1. orthorhombic Al₃FeRb₂ (Pmma): r2SCAN unit cell volume 842.2 Å³, number of atoms in the cell 24
2. monoclinic AuCs₃ (C2/m): optB86b-vdW volume of the conventional unit cell 1135 Å³, number of formula units Z 4
3. CaMnSnBr6 (P-31c): r²SCAN+U+rVV10 unit cell volume 555.5 Å³, number of formula units Z 2
4. tetragonal HfO₆Sr₂Zr (P4mm): SevenNet-0 (machine-learned potential) unit cell volume 145.6 Å³, number of formula units Z 1
5. Ga3InP4 (P3m1): PBEsol cell volume V 171.0 Å³, number of atoms in the cell 8
6. rhombohedral B₆GaTi₂ (R3̄m): PBEsol volume of the unit cell (hexagonal axes) 232.0 Å³, number of atoms in the cell 27
7. trigonal CV₂ (P3̄m1): r2SCAN unit cell volume 32.55 Å³, number of formula units Z 1
8. AlB2-type B₂Lu: PET-OMATPES (a learned potential that was trained on r²SCAN), at its own relaxed structure and not DFT's conventional cell volume (3 atoms) 33.57 Å³